amorphous SiN (atomic ratio Si:N = 58:42, mass density 2.301 g cm⁻³) by r²SCAN+rVV10 (remark: a learned potential made the glass) -> elastic modulus (E) 144.267 GPa, mean coordination number (MCN) 3.488, avg. bond length 1.946 Å, formation energy per atom -0.621 eV atom⁻¹, pressure -6.415 GPa
B3 V2 (Cmcm), Te in dilute solid solution by r²SCAN (remark: it replaces V) -> dissolution energy at saturation 7.22 eV, change in volume on solute incorporation 10.4 Å³ per solute atom